crystal	space group	method	result
tetragonal AlTaN	P4/nmm	PET-OMAD-S (machine-learned potential)	unit cell volume (Z = 2) 77.77 Å³
LaLu2Ag	P4mm	PBEsol	unit cell volume (Z = 1) 107.3 Å³
monoclinic Al2GaIn2Sb5	Cm	PBE	unit cell volume 650.3 Å³; number of formula units Z 2
Chevrel-phase Mo6SnS8	-	r²SCAN	unit cell volume (hexagonal axes, Z = 3) 850.1 Å³
trigonal Hg3S2Se	P31m	PET-OMat-S (machine-learned potential)	unit cell volume 339.1 Å³; number of atoms in the cell 12
orthorhombic RuGe	Pnma	PBEsol	unit cell volume (Z = 4) 115.8 Å³
tetragonal CdCsSb	P4/nmm	PBEsol	unit cell volume 212.2 Å³; number of atoms in the cell 6; volume per atom 35.36 Å³
tetragonal AuZnSr4	P4/mmm	r²SCAN	unit cell volume (Z = 1) 229.2 Å³
hexagonal SnScCu	P63mc	r2SCAN-L	unit cell volume (Z = 2) 115.6 Å³; volume per atom 19.26 Å³
monoclinic FrBrCl	C2/m	PET-MAD-S 1.6+D3(BJ) (machine-learned potential)	unit cell volume 474.4 Å³; number of atoms in the cell 12
monoclinic AlHF4	P21/c	r²SCAN	unit cell volume 126.6 Å³; number of formula units Z 2
tetragonal Ir4NiCo	P4/mmm	r2SCAN+rVV10	unit cell volume 77.98 Å³; number of formula units Z 1; volume per atom 13.00 Å³
orthorhombic ScSCl	Pmmn	rev-vdW-DF2	unit cell volume (6 atoms) 137.1 Å³
monoclinic ordered Hg0.5Zn0.5SnS2	C2/m	SevenNet-l3i5 (machine-learned potential)	unit cell volume (16 atoms) 376.2 Å³
rhombohedral SrRbCsSe2O8	R3m	HSE06	unit cell volume (hexagonal axes) 685.2 Å³; number of formula units Z 3
tetragonal Th2MnN4	I4/mmm	r²SCAN	unit cell volume (Z = 2) 181.3 Å³
NbAl5	P6322	PET-MAD-S 1.6 (machine-learned potential)	unit cell volume 191.6 Å³; number of atoms in the cell 12
Ru5Mo3	P4/mmm	MS-B86bl	unit cell volume 117.6 Å³; number of atoms in the cell 8
tetragonal Pd2TiZr	P4/mmm	PBEsol	unit cell volume 66.30 Å³; number of formula units Z 1; volume per atom 16.57 Å³
W	Im-3m	PBEsol	unit cell volume (2 atoms) 31.36 Å³
rhombohedral Al4CuCo	R-3m	EAM (force field)	unit cell volume (hexagonal axes, 18 atoms) 304.4 Å³; volume per atom 16.91 Å³
cubic Ni6FeMn	Fm-3m	MEAM (force field)	unit cell volume 360.7 Å³; number of atoms in the cell 32; volume per atom 11.27 Å³
tetragonal Ga3Co4V	I4/mmm	r²SCAN	unit cell volume (16 atoms) 187.8 Å³
FeCo2	P-3m1	PBE	unit cell volume 33.66 Å³; number of atoms in the cell 3